We ran r²SCAN on Sc3RhPtGa3Ge (P-6) and found that its modulus of rigidity is 54.0 GPa, its Young's modulus is 141 GPa, its negative ratio of transverse to axial strain is 0.31, its density is 7.61 g/cm^3, its bulk modulus (K) is 121 GPa and its universal anisotropy index A^U is 0.76.
When Sc2TiN3 (I4/mmm) is calculated with r²SCAN, the modulus of rigidity is 184 GPa and the Young's modulus is 437 GPa.
When InMo2O7F (P2/c) is calculated with r²SCAN, the modulus of rigidity is 45.0 GPa, the Young's modulus is 118 GPa, the negative ratio of transverse to axial strain is 0.31, the density is 4.88 g/cm^3, the bulk modulus (K) is 102 GPa and the universal anisotropy index A^U is 1.0.
When Re2B3 (P-3m1) is calculated with r²SCAN, the modulus of rigidity is 276 GPa and the Young's modulus is 658 GPa.
We ran r²SCAN+rVV10 on C8H14N4OS (P-1) and found that its modulus of rigidity is 6.5 GPa, its Young's modulus is 16.5 GPa, its negative ratio of transverse to axial strain is 0.27, its density is 1.42 g/cm^3, its bulk modulus (K) is 11.5 GPa and its universal anisotropy index A^U is 0.87.
When Ca3Cu2Zn2Si4 (Immm) is calculated with r²SCAN, the modulus of rigidity is 47.3 GPa, the Young's modulus is 117 GPa, the negative ratio of transverse to axial strain is 0.24, the density is 3.94 g/cm^3, the bulk modulus (K) is 73.7 GPa and the universal anisotropy index A^U is 0.21.
When Nb4MnSi (P4/mcc) is calculated with r²SCAN, the modulus of rigidity is 89.8 GPa, the Young's modulus is 231 GPa, the negative ratio of transverse to axial strain is 0.28, the density is 7.65 g/cm^3, the bulk modulus (K) is 179 GPa and the universal anisotropy index A^U is 0.19.
When Ba4BiPO (I4mm) is calculated with r²SCAN+rVV10, the modulus of rigidity is 19.2 GPa, the Young's modulus is 49.4 GPa, the negative ratio of transverse to axial strain is 0.28, the density is 5.53 g/cm^3, the bulk modulus (K) is 38.2 GPa and the universal anisotropy index A^U is 0.13.
When Hf2Rh9Sn (P4/mmm) is calculated with r²SCAN, the modulus of rigidity is 111 GPa, the Young's modulus is 287 GPa, the negative ratio of transverse to axial strain is 0.29, the density is 12.9 g/cm^3, the bulk modulus (K) is 233 GPa and the universal anisotropy index A^U is 0.57.
We ran r²SCAN on RuPd3Al4 (P4/mmm) and found that its modulus of rigidity is 79.3 GPa, its Young's modulus is 208 GPa, its negative ratio of transverse to axial strain is 0.31, its density is 7.86 g/cm^3, its bulk modulus (K) is 182 GPa and its universal anisotropy index A^U is 0.44.
When cubic perovskite CsCaH3 is calculated with r²SCAN, the modulus of rigidity is 20.8 GPa, the Young's modulus is 48.7 GPa, the negative ratio of transverse to axial strain is 0.17, the density is 3.00 g/cm^3, the bulk modulus (K) is 24.8 GPa and the universal anisotropy index A^U is 0.00.
When Mn2Ru3Ga (Cmmm) is calculated with r²SCAN, the modulus of rigidity is 114 GPa, the Young's modulus is 290 GPa, the negative ratio of transverse to axial strain is 0.27, the density is 9.99 g/cm^3, the bulk modulus (K) is 214 GPa and the universal anisotropy index A^U is 0.83.
We ran r²SCAN on Ag9Si2O8(NO3) (P1) and found that its modulus of rigidity is 14 GPa and its Young's modulus is 39 GPa.
When Hf3CoCu2Al3 (P-62m) is calculated with r²SCAN, the modulus of rigidity is 79.6 GPa, the Young's modulus is 202 GPa, the negative ratio of transverse to axial strain is 0.27, the density is 9.38 g/cm^3, the bulk modulus (K) is 148 GPa and the universal anisotropy index A^U is 0.63.
When Gd2Pt (Pnma) is calculated with r²SCAN, the modulus of rigidity is 20.4 GPa, the Young's modulus is 55.9 GPa, the negative ratio of transverse to axial strain is 0.37, the density is 11 g/cm^3, the bulk modulus (K) is 70.2 GPa and the universal anisotropy index A^U is 0.61.
When Au2GeTe2Se (Imm2) is calculated with r²SCAN+rVV10, the modulus of rigidity is 14 GPa and the Young's modulus is 40 GPa.